According to r2SCAN, Ta2NbRh3 (P4/mmm) has a shear modulus of 85.7 GPa, a Young's modulus of 231 GPa, a Poisson ratio of 0.35, a density of 13.5 g/cm³, a hydrostatic bulk modulus of 248 GPa and a universal anisotropy index of 1.5.
At the r2SCAN level, BaCo2In9 (P6/mmm) shows a shear modulus of 36.6 GPa, a Young's modulus of 92.1 GPa, a Poisson ratio of 0.26, a density of 7.59 g/cm³, a hydrostatic bulk modulus of 63.4 GPa and a universal anisotropy index of 0.06.